Simulation summary

Compound & Symmetry & Method & Result \\
\hline
AgRhSr2N & P4/mmm & DFT (r2SCAN) & imaginary part of the interband dielectric function at 3 eV 6.8; imaginary part of the interband dielectric function at 5 eV 2.8 \\
AlNi4Hf & F-43m & DFT (r2SCAN) & imaginary part of the interband dielectric function at 0.5 eV 117; imaginary part of the interband dielectric function at 0.75 eV 49; imaginary part of the interband dielectric function at 1 eV 45; imaginary part of the interband dielectric function at 1.25 eV 36; imaginary part of the interband dielectric function at 1.5 eV 24; imaginary part of the interband dielectric function at 2 eV 19 \\